With r2SCAN+rVV10, we obtain for C<sub>18</sub>H<sub>12</sub>CuN<sub>6</sub>S<sub>4</sub> (P-1) a bulk modulus B<sub>0</sub> of 15 GPa. Calculations on intermetallic Cu<sub>4</sub>In (I4/m) with r2SCAN meta-GGA yield a bulk modulus B<sub>0</sub> of 132 GPa. With r2SCAN meta-GGA, we obtain for HfNbInC (P-3m1) a bulk modulus B<sub>0</sub> of 154 GPa. Calculations on CaLaCuSe2S (Cmcm) with r2SCAN meta-GGA yield a bulk modulus B<sub>0</sub> of 53 GPa. Calculations on MoB<sub>2</sub>O<sub>6</sub> (Ibam) with r2SCAN meta-GGA yield a bulk modulus B<sub>0</sub> of 63 GPa. With r2SCAN meta-GGA, we obtain for magnesium palladium silicide (Mg<sub>3</sub>Pd<sub>2</sub>Si) (C2/m) a bulk modulus B<sub>0</sub> of 73 GPa. With r2SCAN meta-GGA, we obtain for intermetallic V<sub>3</sub>Rh<sub>2</sub> (I4/mmm) a bulk modulus B<sub>0</sub> of 211 GPa. Calculations on ytterbium silicide (Yb<sub>8</sub>Si<sub>11</sub>) (Imm2) with r2SCAN meta-GGA yield a bulk modulus B<sub>0</sub> of 66 GPa. With r2SCAN meta-GGA, we obtain for intermetallic Ti<sub>4</sub>AuIn (Cmmm) a bulk modulus B<sub>0</sub> of 124 GPa. With MACE-MPA-0 (machine-learned potential), we obtain for tin selenide (Sn<sub>5</sub>Se<sub>6</sub>) (C2/m) a bulk modulus B<sub>0</sub> of 30 GPa. With r2SCAN meta-GGA, we obtain for intermetallic SrPdZnGa<sub>2</sub> (I-4m2) a bulk modulus B<sub>0</sub> of 69 GPa. Calculations on CaMg2SbAs (P3m1) with r2SCAN meta-GGA yield a bulk modulus B<sub>0</sub> of 49 GPa. With r2SCAN meta-GGA, we obtain for barium gallium zirconium oxide (Ba<sub>3</sub>Ga<sub>2</sub>ZrO<sub>8</sub>) (P-3m1) a bulk modulus B<sub>0</sub> of 105 GPa. With DFT-LDA, we obtain for VCr (Pm-3m) a bulk modulus B<sub>0</sub> of 255 GPa. With optPBE-vdW, we obtain for PdSe2 (Pa-3) a bulk modulus B<sub>0</sub> of 81 GPa. Calculations on titanite-type CaSi2O5 (C2/c) with r2SCAN+rVV10 yield a bulk modulus B<sub>0</sub> of 185 GPa. Measurements on CaSi2O5 (C2/c) find a bulk modulus of 178.2 GPa (titanite A2/a, isothermal, A2/a phase stable above about 0.2 GPa, K' fixed at 4, high-pressure X-ray diffraction). Calculations on rubidium tantalum molybdenum nitride (RbTa<sub>7</sub>Mo<sub>2</sub>N<sub>10</sub>) (P-6m2) with GGA-PBEsol yield a bulk modulus B<sub>0</sub> of 296 GPa. Calculations on yttrium fluoride (YF<sub>3</sub>) (Cmcm) with r2SCAN meta-GGA yield a bulk modulus B<sub>0</sub> of 117 GPa. Calculations on intermetallic Ti<sub>2</sub>NiZn<sub>2</sub> (P4/nmm) with r2SCAN meta-GGA yield a bulk modulus B<sub>0</sub> of 128 GPa. With r2SCAN+rVV10, we obtain for K<sub>2</sub>Pt(CN)<sub>4</sub> (Pccn) a bulk modulus B<sub>0</sub> of 19 GPa. Calculations on TaO(PO<sub>4</sub>) (Cc) with r2SCAN meta-GGA yield a bulk modulus B<sub>0</sub> of 81 GPa. Calculations on CsNiCuP2 (I-4m2) with r2SCAN meta-GGA yield a bulk modulus B<sub>0</sub> of 43 GPa. Calculations on Zn3BeS4 (R3m) with r2SCAN meta-GGA yield a bulk modulus B<sub>0</sub> of 82 GPa. With r2SCAN meta-GGA, we obtain for Cu3FeSe4 (P-43m) a bulk modulus B<sub>0</sub> of 35 GPa.